Computed values

According to r²SCAN+rVV10, a-Si$_{0.54}$La$_{0.4}$B$_{0.06}$O$_{1.77}$ (remark: a learned potential made the glass) has a Cahill-Pohl minimum thermal conductivity at 300 K of 0.85 W m-1 K-1, a glass-limit thermal conductivity from Cahill's formula for T ≫ Θ$_D$ of 0.94 W m-1 K-1, a longitudinal sound velocity of 4.84 km/s and a shear wave velocity of 2.54 km/s.